With r2SCAN+rVV10, we obtain for amorphous Sn51In49 oxide (remark: a learned potential made the glass; this method failed its lab check; its conductivities tend to be low) a Allen-Feldman thermal conductivity (600 K) of 0.905 W/(m K). With r2SCAN+rVV10, we obtain for 83ZrO2–17SiO2 glass (mol%) (remark: a learned potential made the glass; this method failed its lab check; its conductivities tend to be low) a Allen-Feldman thermal conductivity (100 K) of 0.477 W/(m K), a Allen-Feldman thermal conductivity (150 K) of 0.674 W/(m K), a Allen-Feldman thermal conductivity (200 K) of 0.812 W/(m K), a Allen-Feldman thermal conductivity (250 K) of 0.909 W/(m K), a Allen-Feldman thermal conductivity (400 K) of 1.06 W/(m K) and a Allen-Feldman thermal conductivity (500 K) of 1.11 W/(m K). Calculations on Si0.89La0.11O1.391N0.37 glass with r2SCAN+rVV10 (remark: a learned potential made the glass; this method failed its lab check; its conductivities tend to be low) yield a Allen-Feldman thermal conductivity (100 K) of 0.395 W/(m K), a Allen-Feldman thermal conductivity (150 K) of 0.572 W/(m K), a Allen-Feldman thermal conductivity (200 K) of 0.701 W/(m K), a Allen-Feldman thermal conductivity (250 K) of 0.796 W/(m K), a Allen-Feldman thermal conductivity (400 K) of 0.969 W/(m K) and a Allen-Feldman thermal conductivity (500 K) of 1.03 W/(m K). Calculations on amorphous Sb40Se55S5 with r2SCAN+rVV10 (remark: a learned potential made the glass; this method failed its lab check; its conductivities tend to be low) yield a Allen-Feldman thermal conductivity (600 K) of 0.189 W/(m K). With r2SCAN+rVV10, we obtain for 68.4SiO2–23Al2O3–8.6B2O3 glass (mol%) (remark: a learned potential made the glass; this method failed its lab check; its conductivities tend to be low) a Allen-Feldman thermal conductivity (100 K) of 0.419 W/(m K), a Allen-Feldman thermal conductivity (150 K) of 0.594 W/(m K), a Allen-Feldman thermal conductivity (200 K) of 0.720 W/(m K), a Allen-Feldman thermal conductivity (250 K) of 0.811 W/(m K), a Allen-Feldman thermal conductivity (400 K) of 0.974 W/(m K) and a Allen-Feldman thermal conductivity (500 K) of 1.03 W/(m K). Calculations on amorphous La88Si12 oxide with r2SCAN+rVV10 (remark: a learned potential made the glass; this method failed its lab check; its conductivities tend to be low) yield a Allen-Feldman thermal conductivity (100 K) of 0.424 W/(m K), a Allen-Feldman thermal conductivity (150 K) of 0.545 W/(m K), a Allen-Feldman thermal conductivity (200 K) of 0.620 W/(m K), a Allen-Feldman thermal conductivity (250 K) of 0.669 W/(m K), a Allen-Feldman thermal conductivity (400 K) of 0.738 W/(m K) and a Allen-Feldman thermal conductivity (500 K) of 0.757 W/(m K). Calculations on 77.3TiO2–14.7Nb2O5–8La2O3 glass (mol%) with r2SCAN+rVV10 (remark: a learned potential made the glass; this method failed its lab check; its conductivities tend to be low) yield a Allen-Feldman thermal conductivity (600 K) of 1.13 W/(m K). Calculations on Ge27Sb18Te55 glass with r2SCAN+rVV10 (remark: a learned potential made the glass; this method failed its lab check; its conductivities tend to be low) yield a Allen-Feldman thermal conductivity (600 K) of 0.158 W/(m K).